Computed values

Au3O2(CO3)2 (P21/c)
functional: r2SCAN
distance to the next valence band of its spin: 0.00 eV

orthorhombic Mg8AuGa2 (Immm)
functional: r2SCAN
reflectance (450 nm): 75 %
reflectance (550 nm): 74 %
reflectance (633 nm): 72 %
reflectance (650 nm): 72 %

hexagonal Y3AuAl3Si2 (P-62m)
functional: PET-OMat-S (machine-learned potential)
volume: 19.9 Å³/atom

spinel CuCr2Se4
functional: r2SCAN
net magnetic moment: 0.75 μB/atom
lab value: saturation moment per atom 0.706 μB (normal spinel)

hexagonal Sr4Ta2O9 (P63/m), tantalum antisite on the strontium site, 2b site (0, 0, 0)
functional: r2SCAN with HSE06 band edges
remark: From another starting structure this defect rearranged the whole cell, so a lower form exists, its energies are upper limits, and its levels may be wrong
transition level above valence band (0/-1): 4.98 eV
transition level below conduction band (0/-1): 0.91 eV
transition level above valence band (-1/-3): 5.46 eV

K2BaMgSb2 (Pmc21)
functional: r2SCAN+rVV10
electrons per atom (filled shells, Sb 5p): 4.9
band centre from the valence band top (filled shells, Sb 5p): -1.10 eV

tetragonal MgMnCu2S4(100) (I-42m), film thickness 5.3 Å
functional: r2SCAN+rVV10
density of states within about 0.2 eV of the Fermi level: 0.305 states/eV per atom
spin polarisation near the Fermi level: 99.96 %
largest spin moment on one atom: 3.482 μB

monoclinic Rb6HBr3Cl2 (C2/m)
functional: r2SCAN+rVV10
energy above hull: 15 meV/atom
cohesive energy: 2.98 eV/atom
density: 3.14 g/cm³

rhombohedral Na2ZrTeO6 (R-3)
functional: HSE06
calculated least direct gap: 4.83 eV
density: 5.01 g/cm³
energy above competing phases: -19 meV/atom

orthorhombic Sc3SeS2 (Immm)
functional: r2SCAN
electrons per atom (filled shells, Sc 3d): 2.0
band centre from the Fermi level (filled shells, Sc 3d): -3.50 eV
electrons per atom (filled shells, Se 4p): 4.8
band centre from the Fermi level (filled shells, Se 4p): -5.19 eV
electrons per atom (filled shells, S 3p): 4.8
band centre from the Fermi level (filled shells, S 3p): -5.73 eV

tetragonal Y4Co3Al16 (P4/mmm)
functional: r2SCAN
mean Bader charge (Y): 1.37 e
mean Bader charge (Co): -3.58 e
mean Bader charge (Al): 0.33 e

trigonal La3Pt4In2Ge2 (P-3m1)
functional: r2SCAN
field gradient Vzz (In): -6.59 ×10²¹ V/m²
field gradient's asymmetry (In): 0.00
quadrupole coupling size (In): 123 MHz
highest NQR line (In): 20.5 MHz
field gradient Vzz (Ge): 3.94 ×10²¹ V/m²
field gradient's asymmetry (Ge): 0.00

WSi2(101) deposited on LaSeF(10-10)
functional: r2SCAN+rVV10
remark: this method failed a lab check: work of separation
work of separation: 0.45 J/m²

CaWN3 (C2/m)
functional: r2SCAN
electron mass (at 13° from a): 0.59 m_e
electron mass (along b): 0.75 m_e
electron mass (at 13° from the normal to the ab plane): 2.4 m_e

monoclinic CsRbSiTe3 (C2/m)
functional: r2SCAN+rVV10
volume: 41.9 Å³/atom

cubic CrCo2Sn (Fm-3m)
functional: vdW-DF-cx
density of states within about 0.2 eV of the Fermi level: 0.656 states/eV per atom
mean Fermi velocity: 1.777 10⁵ m/s
spin polarisation near the Fermi level: 93.65 %
largest spin moment on one atom: 2.191 μB

orthorhombic La3Rh2Pd2Ge4 (Immm)
functional: r2SCAN
states at the Fermi level per eV per atom of its element (La 5d): 0.87
states at the Fermi level per eV per atom of its element (La 4f): 0.085
states at the Fermi level per eV per atom of its element (Rh 4d): 0.41
states at the Fermi level per eV per atom of its element (Pd 4d): 0.22
states at the Fermi level per eV per atom of its element (Ge 4s): 0.016
states at the Fermi level per eV per atom of its element (Ge 4p): 0.44

monoclinic Rb2AgInBr6 (P21/c)
functional: r2SCAN+rVV10
field gradient Vzz (In): 1.05 ×10²¹ V/m²
field gradient's asymmetry (In): 0.47
quadrupole coupling size (In): 19.6 MHz
highest NQR line (In): 3.21 MHz

monoclinic Rb3Tl3CrCl8 (C2/m)
functional: r2SCAN+U+rVV10
formation energy: -1.58 eV/atom

NaLi2In3Se3S3 (I212121)
functional: r2SCAN+rVV10
net magnetic moment: 0.00 μB/atom

hexagonal Ca10Pt7Si3 (P63/mcm)
functional: r2SCAN
unscreened plasma energy of free electrons: 1.21 eV
least unscreened plasma energy over polarisations: 1.06 eV
lowest plasmon: 10.35 eV
plasmonic quality −ε1/ε2 at 633 nm: 0.51
sunlight absorbed by an opaque piece: 44 %
daylight through a 10 nm film: 37 %

tetragonal SrMg12 (I4/mmm)
functional: r2SCAN
phonon-limited resistivity at 300 K: 13.0 μΩ cm

rhombohedral CaAgTeI (R-3m)
functional: rVV10
lowest optical phonon at the zone centre (negative if imaginary): 23.29 cm⁻¹

tetragonal Sc5Sb4Te (I4/m)
functional: HSE06
remark: doubtful: it includes the strain energy of another functional's geometry
formation energy: -1.19 eV/atom

Au(001) on a Li-terminated LiAlO2(101) substrate
functional: r2SCAN+rVV10 with HSE06 band edges
electron barrier: 3.55 eV

monoclinic Sc8Sn2Te (C2/m)
functional: r2SCAN
plasma frequency: 1.06 eV
rms Fermi velocity: 1.32 ×10⁵ m/s
resistivity times mean free path: 63.0 ×10⁻¹⁶ Ω m²
lowest plasma frequency: 0.82 eV
highest plasma frequency: 1.16 eV
resistivity times mean free path along best axis: 51.4 ×10⁻¹⁶ Ω m²

monolayer InSe on Al(110)
functional: r2SCAN+rVV10
unrelaxed work of separation: 0.453 J/m²
spacing: 2.70 Å
work function of the contact: 4.071 eV

orthorhombic Sc3GeSe2 (Immm), under uniaxial strain of -3% in the [100] direction
functional: LDA
calculated band gap: 0.00 eV

tetragonal BaMg2V2O8 (I41/acd)
functional: r2SCAN
energy above hull: 0.0 meV/atom
cohesive energy: 5.85 eV/atom
density: 4.24 g/cm³

monoclinic hafnium(IV) oxide (P21/c), calcium–zirconium complex (Ca_Hf–Zr_Hf)
functional: r2SCAN
lowest energy found relative to the nearest pair (charge -2, 4.54 Å apart): 0.02 eV

rhombohedral W4C3 (R-3m)
functional: PBEsol
calculated band gap: 0.00 eV

hexagonal CaAgBi (P-62m)
functional: r2SCAN+rVV10
nearest neighbours (Ag–Bi): 2.94 Å
nearest neighbours (Ca–Bi): 3.22 Å